DFT results

[SevenNet-l3i5 (machine-learned potential)] Ba2Zn2PAsO (space group Cm): cell volume (14 atoms) = 319.1 Å³
[LDA] InGaAl2N4 (space group I-4): unit cell volume (16 atoms) = 183.8 Å³
[mBEEF] RuPt2RhAl2 (space group P-4m2): cell volume V (6 atoms) = 99.32 Å³
[PBEsol] Ga5BAs6 (space group Pm): conventional cell volume (12 atoms) = 252.3 Å³
[r2SCAN+rVV10] PbHgI2 (space group R3m, #160): unit cell volume (hexagonal axes) = 500.5 Å³, number of atoms in the cell = 12
[PBEsol] GaAl5As6 (space group Pmm2, #25): unit-cell volume (Z = 1) = 274.7 Å³
[HSE06+D3(BJ)] Cu2Si2S3O3 (space group Pmm2, #25) (remark: doubtful): cell volume V = 155.5 Å³, number of atoms in the cell = 10
[MACE-MPA-0 (machine-learned potential)] MnIrO3 (space group R-3, #148) (remark: not the ground state): unit cell volume (hexagonal axes, 30 atoms) = 352.9 Å³
[SevenNet-l3i5 (machine-learned potential)] Zn2TiO4 (space group P4122): cell volume V (28 atoms) = 314.1 Å³
[SevenNet-0 (machine-learned potential)] BeF2 (space group Fm-3m, #225): volume of the unit cell = 95.98 Å³, number of atoms in the cell = 12
[PET-OMAD-S (machine-learned potential)] Rb2TiBr4I2 (space group C2/m, #12): unit-cell volume = 615.6 Å³, number of formula units Z = 2
[r2SCAN] Ti2SnO6 (space group P-31m, #162): unit cell volume (9 atoms) = 96.75 Å³
[r2SCANh] L12 FeNi3: conventional cell volume (4 atoms) = 43.88 Å³
[PBE] Hf6BiSb (space group P-6m2, #187): volume of the unit cell = 176.8 Å³, number of atoms in the cell = 8
[r2SCAN] K3Mg4Ga4(NO)F24·H2O (space group P1, #1): unit cell volume (40 atoms) = 544.0 Å³, volume per atom = 13.60 Å³
[HSE06+D3(BJ)] TaWSn2S8 (space group P3m1, #156): cell volume (Z = 1) = 231.9 Å³, volume per atom = 19.33 Å³